First-principles data

crystal; system; theory; remark; result
Ni₅₅Mo₄₅ metallic glass; -; r²SCAN; "a learned potential made the glass; this method failed its lab check"; "sum of electronic and vibrational thermal conductivities at 300 K 7.08 W/m·K; κ_el(300 K) 6.23 W/m·K; lattice component of the thermal conductivity at 300 K 0.85 W/m·K"
FePt2Ni; (100) film, about 9 Å thick, with Co for the outermost Fe; PBEsol; -; computed E_gap 0.00 eV